## zinc palladium oxide ZnPdO3 (R3c, no. 161)
HSE06 results
calculated Eg: 1.70 eV